{"compound": "Ce5Ru3Al2", "space_group": "R3, No. 146", "method": "r2SCAN", "energy above hull [meV/atom]": 28, "cohesive energy [eV/atom]": 5.09, "states at Fermi level [per eV per atom]": 1.15, "unenhanced Sommerfeld coefficient [mJ/(mol K²)]": 27.2, "density [g/cm³]": 7.64}
{"compound": "ScPt6Al", "space_group": "P4/mmm, No. 123", "method": "r2SCAN", "energy above hull [meV/atom]": 3, "cohesive energy [eV/atom]": 6.14, "states at Fermi level [per eV per atom]": 0.65, "unenhanced Sommerfeld coefficient [mJ/(mol K²)]": 12.16, "density [g/cm³]": 16.93, "formation energy with spin-orbit coupling [eV/atom]": -0.894}
{"compound": "cadmium silicon arsenide (CdSiAs2)", "space_group": "P-4m2, No. 115", "method": "r2SCAN", "energy above hull [meV/atom]": 98, "cohesive energy [eV/atom]": 2.98, "states at Fermi level [per eV per atom]": 0.012, "unenhanced Sommerfeld coefficient [mJ/(mol K²)]": 0.12, "density [g/cm³]": 5.02, "lab value": "CdSiAs2 (chalcopyrite, I-42d): density 5.117 g/cm³ (X-ray)"}
{"compound": "V12SnGe3", "space_group": "Pmmm", "method": "r2SCAN", "energy above hull [meV/atom]": 21, "cohesive energy [eV/atom]": 4.74, "states at Fermi level [per eV per atom]": 1.23, "unenhanced Sommerfeld coefficient [mJ/(mol K²)]": 46.2, "density [g/cm³]": 7.17, "formation energy with spin-orbit coupling [eV/atom]": -0.304}
{"compound": "Y4NiPt3", "space_group": "Pm", "method": "r2SCAN", "energy above hull [meV/atom]": 1, "cohesive energy [eV/atom]": 5.88, "states at Fermi level [per eV per atom]": 0.61, "unenhanced Sommerfeld coefficient [mJ/(mol K²)]": 11.60, "density [g/cm³]": 9.58, "formation energy with spin-orbit coupling [eV/atom]": -1.085}
{"compound": "EuRh2P2", "space_group": "I4/mmm, No. 139", "method": "r2SCAN", "energy above hull [meV/atom]": 70, "cohesive energy [eV/atom]": 5.06, "states at Fermi level [per eV per atom]": 0.78, "unenhanced Sommerfeld coefficient [mJ/(mol K²)]": 9.20, "density [g/cm³]": 8.73}
{"compound": "CrIrPt", "space_group": "I4mm, No. 107", "method": "r2SCAN", "energy above hull [meV/atom]": 77, "cohesive energy [eV/atom]": 5.71, "states at Fermi level [per eV per atom]": 0.53, "unenhanced Sommerfeld coefficient [mJ/(mol K²)]": 3.75, "density [g/cm³]": 17.29, "formation energy with spin-orbit coupling [eV/atom]": -0.269}
{"compound": "YSc15Zr4", "space_group": "P4/mmm, No. 123", "method": "r2SCAN", "energy above hull [meV/atom]": 81, "cohesive energy [eV/atom]": 4.29, "states at Fermi level [per eV per atom]": 0.93, "unenhanced Sommerfeld coefficient [mJ/(mol K²)]": 44.0, "density [g/cm³]": 3.76}
{"compound": "NaCoCrSe3", "space_group": "P21/m, No. 11", "method": "r2SCAN", "energy above hull [meV/atom]": 49, "cohesive energy [eV/atom]": 3.60, "states at Fermi level [per eV per atom]": 0.22, "unenhanced Sommerfeld coefficient [mJ/(mol K²)]": 3.18, "density [g/cm³]": 4.92}
{"compound": "BaAgGaGe2", "space_group": "I-4m2, No. 119", "method": "r2SCAN", "energy above hull [meV/atom]": 45, "cohesive energy [eV/atom]": 3.49, "states at Fermi level [per eV per atom]": 0.20, "unenhanced Sommerfeld coefficient [mJ/(mol K²)]": 2.30, "density [g/cm³]": 6.68}
{"compound": "LiPdAu2O4", "space_group": "C2/m, No. 12", "method": "r2SCAN", "energy above hull [meV/atom]": 25, "cohesive energy [eV/atom]": 3.67, "states at Fermi level [per eV per atom]": 0.41, "unenhanced Sommerfeld coefficient [mJ/(mol K²)]": 7.68, "density [g/cm³]": 10.05, "formation energy with spin-orbit coupling [eV/atom]": -0.701}
{"compound": "Nb10Mo", "space_group": "C2/m", "method": "r2SCAN", "energy above hull [meV/atom]": 5, "cohesive energy [eV/atom]": 6.38, "states at Fermi level [per eV per atom]": 1.22, "unenhanced Sommerfeld coefficient [mJ/(mol K²)]": 31.8, "density [g/cm³]": 8.71}
{"compound": "Mg5AuIn2", "space_group": "Pbam, No. 55", "method": "r2SCAN", "energy above hull [meV/atom]": 39, "cohesive energy [eV/atom]": 2.34, "states at Fermi level [per eV per atom]": 0.35, "unenhanced Sommerfeld coefficient [mJ/(mol K²)]": 6.56, "density [g/cm³]": 5.37, "formation energy with spin-orbit coupling [eV/atom]": -0.251}
{"compound": "TiVIr2", "space_group": "Amm2, No. 38", "method": "r2SCAN", "energy above hull [meV/atom]": 10, "cohesive energy [eV/atom]": 6.68, "states at Fermi level [per eV per atom]": 0.47, "unenhanced Sommerfeld coefficient [mJ/(mol K²)]": 4.40, "density [g/cm³]": 14.06, "formation energy with spin-orbit coupling [eV/atom]": -0.778}
{"compound": "La5Si2Bi2", "space_group": "Cmce, No. 64", "method": "r²SCAN+rVV10", "energy above hull [meV/atom]": 16, "cohesive energy [eV/atom]": 4.96, "states at Fermi level [per eV per atom]": 0.69, "unenhanced Sommerfeld coefficient [mJ/(mol K²)]": 14.58, "density [g/cm³]": 6.97, "formation energy with spin-orbit coupling [eV/atom]": -0.966}
{"compound": "ZrPd8Bi2", "space_group": "P-1, No. 2", "method": "r2SCAN", "energy above hull [meV/atom]": 77, "cohesive energy [eV/atom]": 4.31, "states at Fermi level [per eV per atom]": 0.45, "unenhanced Sommerfeld coefficient [mJ/(mol K²)]": 11.7, "density [g/cm³]": 11.98, "formation energy with spin-orbit coupling [eV/atom]": -0.353}